Simulation summary

According to r²SCAN, AuMg4Pd2Rh (space group No. 166) has an ε″ (interband, 0.5 eV) of 68, an ε″ (interband, 0.75 eV) of 19, an ε″ (interband, 1 eV) of 13, an ε″ (interband, 1.25 eV) of 14, an ε″ (interband, 1.5 eV) of 14 and an ε″ (interband, 2 eV) of 11.